First-principles data

| crystal | symmetry | case | functional | result |
|---|---|---|---|---|
| TiNbWAg | Pmmm | on the lattice of TiNbWRu | PBEsol+DMFT | electronic specific heat coefficient C_el/T 8.528 mJ/(mol K²) |
| V2S5 | P21/m | - | PBEsol+DMFT | electronic specific heat coefficient C_el/T 1.351 mJ/(mol K²) |
| YbMnSi2O7 | C2 | - | r2SCAN+U | ΔE_hull 52 meV per atom; Fermi-level density of states 0.13 per eV per atom; bare electronic specific heat coefficient γ 3.4 mJ/(mol K²); ρ 5.23 g/cc; SOC-corrected formation energy -2.969 eV per atom |
| Pr2Co12P7 | P-6, no. 174 | - | r²SCAN | ΔE_hull 12 meV per atom; Fermi-level density of states 0.39 per eV per atom; bare electronic specific heat coefficient γ 19.5 mJ/(mol K²); ρ 7.72 g/cc; total moment (4f moments not included) 9.42 μB per formula unit |